Computed values

| Compound | Symmetry | System | Method | Γ_4ph/Γ_total of heat-carrying phonons at 300 K (r2SCAN, BTE) [%] | Phonon mean free path at 50% cumulative lattice thermal conductivity at 300 K (BTE, r2SCAN) [nm] |
|---|---|---|---|---|---|
| ScLi5O4 | Pbca | temperature: 300 | r2SCAN | 4.9 | 21.0 |